Calculated properties

GdFeO3-type YTiO3 by Meep, on r²SCAN with the gap of HSE06 -> extinction ratio of the wire-grid polariser at a wavelength of 365 nm 4.4 dB, wire-grid transmittance T at λ = 365 nm 42 %
UCo2Ge2 (space group I4/mmm, No. 139) by Meep, on r²SCAN -> extinction ratio of the wire-grid polariser at a wavelength of 365 nm 21.0 dB, wire-grid transmittance T at λ = 365 nm 67 %
PbSb2S4 (space group Pnma, No. 62) by Meep, on r²SCAN with the gap of HSE06 -> extinction ratio of the wire-grid polariser at a wavelength of 365 nm 57.0 dB, wire-grid transmittance T at λ = 365 nm 58 %
TiNb3O6 (space group P6322, No. 182), gap: own, wavelength: 365, period: 100, width: 30, height: 150 by Meep, on r²SCAN with the gap of VASP's r²SCAN -> extinction ratio of the wire-grid polariser at a wavelength of 365 nm 19.4 dB, wire-grid transmittance T at λ = 365 nm 69 %